First-principles data

With DFT-r2SCAN, we obtain for Ba<sub>2</sub>LaReO<sub>6</sub> (#87) a formation energy of -2.82 eV/atom.
With DFT-HSE06, we obtain for WOs<sub>2</sub>Ni (#123) (remark: doubtful: it includes the strain energy of another functional's geometry) a formation energy of 0.05 eV/atom.
With r2SCAN+rVV10, corrected for spin-orbit coupling, we obtain for YbP (Fm-3m) a formation energy of -1.53 eV/atom.
With r2SCAN+rVV10, we obtain for InHfS<sub>2</sub> (#156) a formation energy of -1.30 eV/atom.